ZnO grown in a hydrogen ambient (10^0 bar, 1150 °C, anion share 0.95) with Li at a doping level of 10^18.1 cm⁻³ and given a post-growth anneal at 900 °C by HSE (33% exact exchange) with charged-cell correction (remark: hydrogen from H2 or its compound with the anion, whichever gives it the lower chemical potential) -> acceptor transition level relative to the VBM 0.499 eV
aluminum-doped 4H-SiC with a doping concentration of 10^19.85 cm⁻³, grown at 2000 °C and anion share 1 by HSE06 with charged-cell correction -> acceptor transition level relative to the VBM 0.213 eV
CuGaS2 (dopant: Zn, doping density: 10^20/cm³, growth: 900 °C at anion share 1 and Cu share 1) by VASP (PBEsol) -> acceptor transition level relative to the VBM 0.0851 eV, thermodynamic supersaturation -0.318 eV
beryllium-doped BAs with a dopant concentration of 10^19.6 cm⁻³, grown at 900 °C and anion share 0.5 by HSE (25% exact exchange, 33% in cubic BN) -> acceptor transition level relative to the VBM 0.0488 eV